Computed values

crystal & symmetry & theory & V/N [A^3/atom] \\
\hline
K2CeSc2Se6 & C2/m & r2SCAN+rVV10 & 29.0 \\